Computed values

compound, space group, system, theory, remark, result
C7H15B10CoS2, P-1, -, r²SCAN+rVV10 shifted to the HSE06 gap, -, theoretical absorption onset relative to the band gap 0.18 eV; direct-transition absorption onset at α = 10 × 10⁴ cm⁻¹ 2.68 eV; direct optical absorption coefficient α at λ = 589 nm 0.00 per μm; η_max of an ideal 0.5 μm thick solar cell (direct transitions only) 4.4 %
SnMn₃Li₄O₈, "C2/m, no. 12", -, r²SCAN+U, -, energy above hull (E_hull) 48 meV per atom; density 4.66 g cm⁻³; SOC-corrected formation energy -2.086 eV per atom
Zn₅RhZr₆, "Immm, no. 71", -, DFT-r2SCAN, -, interband ε2 at 0.5 eV 72; interband ε2 at 0.75 eV 50; interband ε2 at 1 eV 41; interband ε2 at 1.25 eV 31; interband ε2 at 1.5 eV 25; interband ε2 at 2 eV 24
Zn₃Cu₂Ti, "P4/mmm, no. 123", -, DFT-r2SCAN, -, magnetization M 0.00 μB per atom
barium phosphide, "I4̄2d, no. 122", -, DFT-HSE06, -, theoretical band gap 0.66 eV
MnRuBe4, F-43m, -, DFT-r2SCAN, -, manganese 3d density of states at the Fermi energy per eV per manganese atom 0.34; ruthenium 4d density of states at the Fermi energy per eV per ruthenium atom 0.61
Pd₉Co₃Te₈, "C2, no. 5", -, DFT-r2SCAN, -, G-modulus 30 GPa; E 80 GPa
Pt₃Ta₂S₈, "Pbam, no. 55", -, HSE06 with spin–orbit coupling, -, carrier concentration n = p in the undoped material at 600 K 1.8e+15 cm^-3; carrier concentration n = p in the undoped material at 900 K 1.4e+17 cm^-3
CdInGaGeN4, I-4, -, MS0, -, CBM effective mass 0.09 m₀
Sr₃Si₂As₄, "C2/c, no. 15", "v_As center, site 8f at 0.24 0.43 0.25, in the growth that favours it most", r²SCAN+rVV10 with HSE06 band edges, further charges may be stable, formation energy with the Fermi level at midgap 1.61 eV
Zr₃Hf₂Sb₃, "P6₃/mcm, no. 193", "neutral Sbᵢ center, 32-atom cell", r²SCAN+D3(BJ)-ATM, -, DOS near EF (about ±0.4 eV) 0.639 states/eV per atom
BaS(100) (Fm3̄m) grown on CaCd₂Sb₂(101̄1) (P3̄m1), -, -, r²SCAN+rVV10 with HSE06 band edges, -, band offset VBM(BaS) − VBM(CaCd₂Sb₂) -2.43 eV; band offset CBM(BaS) − CBM(CaCd₂Sb₂) 0.0558 eV
chromium arsenide, "P6₃/mmc, no. 194", "(101̄1) face, terminated by a half layer of Cr over As", DFT-r2SCAN, -, surface energy per unit area 1.40 J m-2
TcP3, Pnma, -, HSE06 with spin–orbit coupling, -, intrinsic electrical conductivity divided by the relaxation time at 600 K 0.00096 ×10¹⁸ per Ω m s; intrinsic electrical conductivity divided by the relaxation time at 900 K 0.035 ×10¹⁸ per Ω m s
Al₄Zn₃CuY₂, "P4̄m2, no. 115", -, DFT-r2SCAN, -, yttrium 4d density of states at the Fermi energy per eV per yttrium atom 0.69; copper 3d density of states at the Fermi energy per eV per copper atom 0.094; zinc 3d density of states at the Fermi energy per eV per zinc atom 0.013; aluminum 3p density of states at the Fermi energy per eV per aluminum atom 0.27
TaTiC₂, "P4/mmm, no. 123", "(001) face, terminated by TaC over TiC", DFT-r2SCAN, -, workfunction 3.51 eV
AlVTa, "Imma, no. 74", -, LAK, -, volume 15.9 Å3/atom
monoclinic As2Se3, P21/c, interstitial Ni, DD-RSH-CAM, further charges may be stable, "zero-phonon line (ZPL) for hole capture at q = +1 1.62 eV; relaxation energy E_rel (hole capture, initial charge +1) 0.17 eV; mean phonon energy ħω for hole capture at q = +1 19 meV; HR factor S, lower limit (h⁺ capture, charge state +1) 9.1; classical barrier ΔEb for non-radiative hole capture in the +1 charge state 3.09 eV; emission peak energy for radiative hole capture in charge state +1 1.45 eV"
Ir₂RhCr₃, "Imma, no. 74", -, DFT-r2SCAN, -, largest on-site spin moment (sphere-integrated) 2.74 μ_B; energy of the most stable non-altermagnetic spin configuration with respect to the most stable altermagnetic one -101 meV per magnetic atom
ZnZr₃C, "Pm3̄m, no. 221", -, DFT-r2SCAN, -, density 6.37 g cm⁻³; energy relative to the most stable decomposition products 100 meV per atom; cohesive energy 5.73 eV per atom; N(EF) 0.47 per eV per atom
Cu₂Ba₂P₂Te₂O₁₃, "C2/c, no. 15", -, r²SCAN shifted to the HSE06 gap, -, direct-transition absorption onset at α = 1 × 10⁴ cm⁻¹ 3.98 eV; theoretical absorption onset relative to the band gap 0.18 eV; direct-transition absorption onset at α = 10 × 10⁴ cm⁻¹ 5.18 eV; direct optical absorption coefficient α at λ = 589 nm 0.00 per μm; η_max of an ideal 0.5 μm thick solar cell (direct transitions only) 0.0 %
U₂BaNa₂O₇, "I4/mmm, no. 139", -, r²SCAN+U, -, n-type DOS effective mass 16 m₀; Nc at room temperature 1.6e+21 cm^-3; E(next same-spin CB) − E(lowest CB) 0.00 eV; mh* (DOS) 37 m₀; Nv at room temperature 5.6e+21 cm^-3; valence-band separation Ev1 − Ev2 within the VBM spin channel 0.00 eV
film of FeNi₃(100) (Pm3̄m) on ZrO₂(001) (P4₂/nmc), -, -, r²SCAN+rVV10, -, smallest cross-interface atomic separation 1.97 Å; interface dipole 0.259 eV
film of AgAlSe₂(101) (I4̄2d) on ZnS(100) (F4̄3m), -, -, r²SCAN+rVV10, -, work of separation (WoS) 0.89 J m-2; smallest cross-interface atomic separation 2.21 Å; interface dipole -0.84 eV
CsPbCuS2, P2/c, -, r²SCAN with spin–orbit coupling, -, r2SCAN band gap with spin-orbit coupling 0.92 eV
La3Y3MgS8, R-3m, -, DFT-r2SCAN, -, wavelength at the reflectance minimum 440 nm; reflectivity at the dip 7 %
BaTiO₃(100) (P4mm) grown on InSe(0001) (P6₃/mmc), -, -, r²SCAN+rVV10 with HSE06 band edges, -, band offset VBM(BaTiO₃) − VBM(InSe) -1.55 eV; band offset CBM(BaTiO₃) − CBM(InSe) 0.62 eV
AgLaBaSe₂S, "Cmcm, no. 63", "Mg_La center, in the growth that favours it most", r²SCAN+rVV10 with HSE06 band edges, further charges may be stable, formation energy at the VBM for charge state 0 1.45 eV; formation energy at the VBM for charge state -1 1.81 eV
Ba2Sr7, P-3m1, -, DFT-PBEsol, -, incompressibility 12 GPa
Y₂RaF₈, "C2/m, no. 12", -, DFT-HSE06, -, theoretical band gap 9.37 eV
PtRhMnSc, "F4̄3m, no. 216", -, DFT-r2SCAN, -, Sc magnetic moment -0.03 μ_B; Mn magnetic moment 4.13 μ_B; Rh magnetic moment 0.54 μ_B; Pt magnetic moment 0.27 μ_B
RhNdCl, "R3̄m, no. 166", -, rev-vdW-DF2, -, E_exfol 13.8 meV Å⁻²